- monoclinic Nd<sub>3</sub>IrO<sub>7</sub> (Pm, No. 6): r²SCAN Neel temperature without 4f moments 15 K, mean field temperature without 4f moments 43 K, Curie Weiss temperature without 4f moments -48 K, magnon bandwidth 9.6 meV, fastest magnon speed 5.3 km/s, slowest magnon speed 2.4 km/s
- PrFeSb3 (Pbcm): r²SCAN Neel temperature without 4f moments 205 K, mean field temperature without 4f moments 958 K, Curie Weiss temperature without 4f moments 356 K, magnon bandwidth 455 meV, fastest magnon speed 31 km/s